crystal; space group; method; result
indium triphosphide; R3̄m; r2SCAN meta-GGA; "cell volume (hexagonal axes) 489.1 Å³; number of atoms in the cell 24; volume per atom 20.38 Å³"
SrCaHfSnO6; F-43m; SevenNet-l3i5 (machine-learned potential); volume of the unit cell (Z = 4) 553.1 Å³
Ag2AsS2; C2/m; r²SCAN+rVV10; "unit cell volume 465.2 Å³; number of atoms in the cell 20"
Ca2Sn5Ge; P4/mmm; r2SCAN meta-GGA; "unit cell volume 204.3 Å³; number of atoms in the cell 8"
NbRu; P4/mmm; DFT (PBE); unit cell volume (2 atoms) 31.95 Å³
RuBe₃; P6₃/mmc; r2SCAN meta-GGA; "cell volume 74.08 Å³; number of formula units Z 2"
ordered Zr₀.₅Ti₀.₅O₂; I4̄m2; r2SCAN meta-GGA; "unit cell volume 154.3 Å³; number of atoms in the cell 12"
MgNbPd₂; P4/mmm; r2SCAN meta-GGA; "unit cell volume 63.32 Å³; number of atoms in the cell 4"